harmonic phonons (r²SCAN+rVV10, with PBEsol+U's Born charges) predicts that tetragonal Ba2FeO3I (P4/nmm) has a r2SCAN frequency of the lowest optical mode at Γ (negative values denote imaginary frequencies) of 30 1/cm, an ω_max(Γ) (r2SCAN, no LO-TO splitting) of 607 1/cm, a lowest phonon frequency at cell-doubling wave vectors from r2SCAN (negative values denote imaginary modes) of 13 1/cm, a largest imaginary phonon frequency (r2SCAN, given as negative, 0 if none) of 0 1/cm, a highest phonon frequency calculated with r2SCAN of 643 1/cm and a centre of gravity of the r²SCAN vibrational density of states of 220 1/cm.
r²SCAN, harmonic gives orthorhombic KNbTeO6 (Ima2) a r2SCAN frequency of the lowest optical mode at Γ (negative values denote imaginary frequencies) of -9 1/cm, an ω_max(Γ) (r2SCAN, no LO-TO splitting) of 920 1/cm, a lowest phonon frequency at cell-doubling wave vectors from r2SCAN (negative values denote imaginary modes) of 19 1/cm and a highest phonon frequency calculated with r2SCAN of 933 1/cm.
r²SCAN, harmonic predicts that cubic Fe5CoGe2 (Pn-3m) has a r2SCAN frequency of the lowest optical mode at Γ (negative values denote imaginary frequencies) of 96 1/cm, an ω_max(Γ) (r2SCAN, no LO-TO splitting) of 302 1/cm, a lowest phonon frequency at cell-doubling wave vectors from r2SCAN (negative values denote imaginary modes) of 40 1/cm, a largest imaginary phonon frequency (r2SCAN, given as negative, 0 if none) of 0 1/cm, a highest phonon frequency calculated with r2SCAN of 302 1/cm and a centre of gravity of the r²SCAN vibrational density of states of 199 1/cm.